Ca1 Ga2 O4 (space group Pna21) | r²SCAN | volume of the conventional unit cell (Z = 8): 729.1 Å³ | volume per atom: 13.02 Å³
Cl4 F1 K2 V1 (space group P4/mmm) | PBEsol | unit cell volume (8 atoms): 199.2 Å³
B3 Ga1 P2 Sb2 (space group Cmm2) | PBEsol | volume of the unit cell: 265.8 Å³ | number of formula units Z: 2 | volume per atom: 16.62 Å³
Nb1 O8 Ru3 (space group C2/m) | PET-MAD-S 1.6 (machine-learned potential) | unit cell volume (24 atoms): 260.2 Å³